Ir₃VO₆ [R3] was studied in rev-vdW-DF2, where its unit cell volume (hexagonal axes) equals 326.8 Å³ and its number of formula units Z equals 3.
HgZnSeS [Cc] was studied in HSE06, where its unit cell volume equals 389.3 Å³ and its number of formula units Z equals 4.
Within r2SCAN+rVV10, TlNpBr6 [C2/m] is found to have a cell volume V of 566.2 Å³ and a number of formula units Z of 2.
Within r2SCAN+U, Ra2UAmO6 [C2/m] is found to have a conventional cell volume of 354.4 Å³ and a number of formula units Z of 2.